Computed values

MnNa3Np3S8 (No. 166) by DFT (r2SCAN) -> conventional cell volume (hexagonal axes) 1081 Å³, number of atoms in the cell 45
Hg3Zn2S5 (Cm) by DFT-PBEsol -> conventional cell volume 454.9 Å³, number of formula units Z 2
CaY2Ag6 (P6/mmm) by DFT (r2SCAN) -> conventional cell volume (9 atoms) 201.6 Å³, volume per atom 22.40 Å³
CNPt2V4 (No. 164) by DFT (r2SCAN) -> conventional cell volume 93.12 Å³, number of atoms in the cell 8
B4VW (No. 47) by DFT-PBEsol -> conventional cell volume (6 atoms) 49.22 Å³
AlAuZr (No. 194) by BEEF-vdW -> conventional cell volume 112.1 Å³, number of atoms in the cell 6, volume per atom 18.69 Å³
CaCu2Sb2 (No. 164) by DFT-PBE -> conventional cell volume (5 atoms) 119.4 Å³
Au2CdSiTe4 (No. 23) by r2SCAN+rVV10 -> conventional cell volume (Z = 2) 475.7 Å³
AgI2Rb3 (No. 71) by HSE03 -> conventional cell volume 621.8 Å³, number of atoms in the cell 12
Al3CuTi (No. 156) by DFT-PBEsol -> conventional cell volume (5 atoms) 81.23 Å³
CoMn (No. 187) by DFT (LDA) -> conventional cell volume 19.49 Å³, number of atoms in the cell 2, volume per atom 9.747 Å³
ordered HgS0.25Te0.75 (No. 25) by Stillinger-Weber (force field) -> conventional cell volume 250.0 Å³, number of atoms in the cell 8
C10H4N2S2 (No. 14) by HSE06+D3(BJ) -> conventional cell volume (36 atoms) 444.0 Å³
RbBrF4 (I4/mcm) by r2SCAN+rVV10 -> conventional cell volume 453.8 Å³, number of formula units Z 4
CsP2S8Ti (No. 9) by r2SCAN+rVV10 -> conventional cell volume 2575 Å³, number of atoms in the cell 96
C3Mo4V2 (No. 157) by DFT (r2SCAN) -> conventional cell volume 107.4 Å³, number of atoms in the cell 9